We ran MACE-MPA-0 (machine-learned potential) on WMnFeGa (F-43m, #216) and found that its unit cell volume is 209.8 Å³, its number of formula units Z is 4 and its volume per atom is 13.11 Å³.

We ran PBEsol on K2NaBi (P63/mmc) and found that its unit cell volume (Z = 2) is 310.4 Å³.

We ran r2SCAN+rVV10 on K3GdAs2S8 (C2/c, #15) and found that its unit cell volume (56 atoms) is 1502 Å³.

We ran r2SCAN+rVV10 on Ni2TeS2 (P3, #143) and found that its unit cell volume is 1040 Å³ and its number of formula units Z is 12.